According to r2SCAN+rVV10, LiNbSe2 (P31m, #157) has a unit-cell volume (12 atoms) of 224.5 Å³.
At the r2SCAN+rVV10 level, Cs2K2Au (P4/mmm, #123) shows a unit cell volume (Z = 1) of 340.7 Å³ and a volume per atom of 68.14 Å³.
According to MACE-MPA-0 (machine-learned potential), HfZrNbN3 (P3m1, #156) has a unit-cell volume (Z = 1) of 69.83 Å³.
According to GGA-PBEsol, VHfTaO6 (P42nm, #102) has a unit-cell volume (18 atoms) of 205.5 Å³.
According to r²SCAN, zinc-blende GaN (F-43m, #216) has a unit cell volume of 91.52 Å³, a number of formula units Z of 4 and a volume per atom of 11.44 Å³.
According to GGA-PBE, KAg2PS4 (I-42m, #121) has a unit cell volume of 375.7 Å³ and a number of atoms in the cell of 16.
According to PET-MAD-S 1.6 (machine-learned potential), Nb3Mo3PtAl (Pmm2, #25) has a cell volume V of 130.4 Å³ and a number of atoms in the cell of 8.
At the TM level, MgTe (F-43m, #216) shows a unit-cell volume of 265.0 Å³ and a number of atoms in the cell of 8.
At the PBEsol+U level, TaVO5 (Pmn21, #31) shows a volume of the unit cell (Z = 2) of 181.0 Å³.
At the r²SCAN level, LiZrPtAl (F-43m, #216) shows a volume of the conventional unit cell of 253.8 Å³, a number of formula units Z of 4 and a volume per atom of 15.86 Å³.
According to LDA, defect chalcopyrite ZnIn2Se4 has a unit cell volume (14 atoms) of 355.9 Å³ and a volume per atom of 25.42 Å³.
At the BEEF-vdW level, Hf2MoPt (P4/mmm, #123) shows a cell volume V (4 atoms) of 73.43 Å³.